Calculated properties

V2Ru3Si [P-3m1]
functional: DFT (r2SCAN)
largest atomic moment: 0.70 μB
magnetisation: 0.00 T
size of the spin polarisation at Fermi level: 0.00 %
lead of parallel spins over the best other order: -18 meV per magnetic atom